ScOI [C2/m] (-3% biaxial strain in the (100) plane, other dimensions held) was studied in rVV10, where its hole effective mass (harmonic mean over directions) equals 0.658 m_0 and its mean in-plane stress σ$_{∥}$ (positive = tensile) equals -5.419 GPa.
Within r²SCAN+rVV10 with HSE06 band edges, a vanadium dopant on a Mg site in ordered Mg$_{0.5}$Cd$_{0.5}$Se [P-4m2] (in the growth that favours it most) is found to have a defect formation energy of the +3 charge state for E$_{F}$ at the valence band edge of -0.27 eV, a defect formation energy of the +2 charge state for E$_{F}$ at the valence band edge of -0.51 eV, a defect formation energy of the +1 charge state for E$_{F}$ at the valence band edge of -0.54 eV, a defect formation energy of the 0 charge state for E$_{F}$ at the valence band edge of 1.19 eV and a defect formation energy of the -1 charge state for E$_{F}$ at the valence band edge of 4.44 eV.
YBi$_{4}$S$_{7}$ [Cm] was studied in r²SCAN+rVV10, where its shear modulus G equals 14.0 GPa, its Young's modulus equals 37.9 GPa, its Poisson coefficient equals 0.36, its density ρ equals 6.21 g/cc, its bulk modulus B equals 43.1 GPa and its universal elastic anisotropy (A$_{U}$) equals 0.72.
Within r2SCAN, Rb3Ag2SrF9 [C2/m] is found to have a hull distance of 54 meV/atom, an E$_{coh}$ of 3.73 eV atom⁻¹ and a density ρ of 4.50 g/cc.